Compound  Space group  System  Theory  Remark  Result
Ba5Ti2N6  P-1  electrons  r2SCAN + spin-orbit coupling  -  thermoelectric power (TEP) at room temperature with doping of 1e+18 per cubic centimetre -507 uV/K; thermoelectric power (TEP) at room temperature with doping of 1e+19 per cubic centimetre -311 uV/K; thermoelectric power (TEP) at room temperature with doping of 1e+20 per cubic centimetre -134 uV/K; thermoelectric power (TEP) at room temperature with doping of 1e+21 per cubic centimetre -32 uV/K
LiH3As2O7  C2/m  n-type conduction  HSE06 + spin-orbit coupling  -  peak relaxation-time-normalized power factor at room temperature 3.0 ×10¹⁰ W/(m K² s); peak relaxation-time-normalized power factor at 600 K 8.2 ×10¹⁰ W/(m K² s); peak relaxation-time-normalized power factor at 900 K 14 ×10¹⁰ W/(m K² s)
Mg2LaZn3  P6/mmm  Cu substituting for Mg, 1 in 12  GGA-PBEsol  -  DOS within ~0.4 eV of E_F 0.457 states/eV per atom
Y6PtIn2  P-62m  -  r²SCAN  -  Fermi-level density of states g(E_F) in the presence of SOC 0.65 per eV per atom
VFeCoSi  P4222  -  PET-OMat-S (machine-learned potential)  -  B_0 209 GPa
Sr5NbN4F2  Amm2  -  r²SCAN  -  average partial charge on strontium by Bader partitioning 1.44 e; average partial charge on niobium by Bader partitioning 2.24 e; average partial charge on nitrogen by Bader partitioning -1.82 e
Ti5Rh  P4/mmm  -  r²SCAN  -  volume per atom 16.4 Å³ per atom
CuCN  R3m  fixed AgCN cell  LDA  doubtful: it relaxed to a cell whose proportions differ from the given one's by over 8%  minimum optical phonon frequency ω_min at the Γ point (imaginary modes negative) 172.6 cm-1
Zn2BeO3  Imm2  terbium replacing zinc  r2SCAN with HSE06 band edges  4f levels left out  trap level E_t − E_v (+1/0) 3.52 eV; trap depth E_c − E_t (+1/0) 0.06 eV
LaZnAsN(11-20) slab  R3m  4.0 Å slab  r²SCAN  -  nearest-neighbor distance averaged over all atoms 2.084 Å; vertical distance between the film's topmost and bottommost nuclei 2.491 Å; shortest interatomic distance 1.885 Å
Ru3AlGe2  Cmmm  99Ru Mössbauer spectrum  r²SCAN  -  average isomer shift relative to Ru metal -0.57 mm/s
CuAg2Au  I4/mmm  -  r²SCAN  -  Fermi-level density of states g(E_F) in the presence of SOC 0.27 per eV per atom
BeMgSn2As4  I-4  -  r²SCAN  -  minimum optical phonon frequency ω_min at the Γ point (imaginary modes negative) 74.11 cm-1
NbVCrRu  P4mm  -  r²SCAN  -  bulk modulus under hydrostatic loading 164 GPa
ordered Sn0.5Ge0.5Te  P63mc  -  AMSET without the carriers' screening of phonons (r2SCAN's bands fitted to HSE06's, with spin-orbit coupling)  -  n-type carrier mobility at 600 K computed with AMSET 80 cm² V⁻¹ s⁻¹; maximum n-type power factor at 600 K (AMSET) 44.7 μW/(cm K²); S (AMSET, n_e = 10¹⁹ cm⁻³, T = 600 K) -374 uV/K; maximum n-type thermoelectric figure of merit at 600 K for an assumed κ_L 1.45; electron drift mobility along the second-best axis at T = 600 K from AMSET 102 cm² V⁻¹ s⁻¹; polar optical phonon scattering rate of electrons in the pure crystal at 600 K 45.0 per ps
VAs2O7  P21  T = 600 K  r2SCAN+U  -  a-axis lattice thermal conductivity of a single 100 nm grain 1.9 W/mK; grain-interior phonon thermal conductivity parallel to b at 100 nm grain size 1.4 W/mK; lattice contribution to the thermal conductivity along c within one grain of size 100 nm 1.5 W/mK
C54 TiSi2  Fddd  lithium replacing titanium, with 12.5% lithium  r2SCAN+D3(BJ)-ATM  -  DOS within ~0.4 eV of E_F 0.361 states/eV per atom
Y5GeS4  I4/m  -  r²SCAN  -  Im ε_inter at ħω = 3 eV 5.6; Im ε_inter at ħω = 5 eV 4.7
Tl2Ca3O6  Pbam  -  r²SCAN  -  energy separation between the two highest valence bands 0.12 eV
RbWO3(100) slab  Pm-3m  -  r2SCAN+rVV10  -  E_surf 1.12 J m⁻²
Sr2CoZrO6  Fm-3m  -  r2SCAN+U  -  energy above the convex hull 33 meV per atom; mass per unit volume 5.76 g cm⁻³
Sr3Fe2O5  Immm  -  r²SCAN  without scattering by spins  lattice thermal conductivity along the a axis at room temperature from the Boltzmann transport equation with r2SCAN 3.85 W/mK; lattice thermal cond. κ_latt ∥ b (T = 300 K, r2SCAN, Boltzmann eq.) 6.32 W/mK; κ_ph ∥ c (300 K, BTE, r2SCAN) 4.82 W/mK; average lattice thermal conductivity κ_L at room temperature without isotope scattering (Boltzmann transport equation, r2SCAN) 5.01 W/mK; lattice thermal conductivity along the most conductive direction at room temperature (BTE, r2SCAN) 6.32 W/mK
Be3HgMg2Te6  Cm  -  HSEsol  -  computed bandgap 1.68 eV
SrY2S4  Cmcm  n-type conduction  r2SCAN + spin-orbit coupling  -  thermoelectric power (TEP) at room temperature with doping of 1e+18 per cubic centimetre -442 uV/K; thermoelectric power (TEP) at room temperature with doping of 1e+19 per cubic centimetre -248 uV/K; thermoelectric power (TEP) at room temperature with doping of 1e+20 per cubic centimetre -89 uV/K; thermoelectric power (TEP) at room temperature with doping of 1e+21 per cubic centimetre -20 uV/K